We ran DFT (r2SCAN) on tetragonal TaPt₅Zn₄ in #123 and found that its Fermi-level DOS projected onto Ta 5d orbitals (per eV per Ta atom) is 0.82, its Fermi-level DOS projected onto Pt 5d orbitals (per eV per Pt atom) is 0.19 and its Fermi-level DOS projected onto Zn 3d orbitals (per eV per Zn atom) is 0.009.